With SCAN, we obtain for the InAlSbBi (11-20) surface in #160 (9.2 Å thick layer) (remark: doubtful: it includes the strain energy of another functional's geometry) a specific surface energy of 0.48 J/m².